Calculated properties

## Zr2AlSi (Amm2, No. 38)
r²SCAN results
energy above hull: 25 meV/atom
cohesive energy: 5.69 eV/atom
states at Fermi level: 0.48 per eV per atom
unenhanced Sommerfeld coefficient: 4.56 mJ/(mol K²)
density: 5.25 g/cm³

## ZrSnTe (P4/nmm, No. 129)
PBEsol results
lowest optical phonon at the zone centre (negative if imaginary): 80.41 cm⁻¹
mean linear thermal expansion coefficient at 300 K: 10.29 10⁻⁶/K
thermal expansion coefficient across the c axis at 300 K: 11.10 10⁻⁶/K
thermal expansion coefficient along the c axis at 300 K: 8.675 10⁻⁶/K
mean Grüneisen parameter at 300 K: 1.698
heat capacity at constant pressure at 300 K: 73.71 J/(mol K)

## Ti2Pt3Zn2 (R-3m, No. 166)
PBEsol+DMFT results
electronic heat capacity coefficient γ: 10.115 mJ/(mol K²)

## YCu3Ge2 (P4/nmm)
PET-MAD, harmonic, on a structure that the potential relaxed and DFT didn't results
ratio of the lowest phonon gap's upper edge to its lower (1 if there is no gap) by a learned potential: 1
zero-point energy by a learned potential: 28.9 meV per atom
vibrational entropy at 298 K by a learned potential: 211.8 J/(mol K)

## IrCo5 (P-62m)
PBEsol+DMFT results
electronic heat capacity coefficient γ: 69.18 mJ/(mol K²)

## FePdCu (C2/m, No. 12)
r²SCAN results
energy above hull: 73 meV/atom
cohesive energy: 4.26 eV/atom
states at Fermi level: 0.47 per eV per atom
unenhanced Sommerfeld coefficient: 3.30 mJ/(mol K²)
density: 9.64 g/cm³

## Pd5CuAl2 (Pbam, No. 55)
r²SCAN results
energy above hull: 25 meV/atom
cohesive energy: 4.59 eV/atom
states at Fermi level: 0.27 per eV per atom
unenhanced Sommerfeld coefficient: 5.04 mJ/(mol K²)
density: 9.60 g/cm³

## TaAu (P4/nmm, No. 129)
r²SCAN results
energy above hull: 36 meV/atom
cohesive energy: 5.80 eV/atom
states at Fermi level: 0.69 per eV per atom
unenhanced Sommerfeld coefficient: 3.26 mJ/(mol K²)
density: 17.82 g/cm³
formation energy with spin-orbit coupling: -0.125 eV/atom